We ran r2SCAN on CdHgZn4Se2Te4 (space group C222) (2 + 2 superlattice) and found that its ρ is 6.648 g/cm³, its mean NN distance is 2.650 Å, its a-axis lattice constant is 4.252 Å, its b-axis lattice constant is 7.443 Å, its unit cell dimension c is 39.23 Å and its avg. distance from Cd to its 4 NNs is 2.835 Å.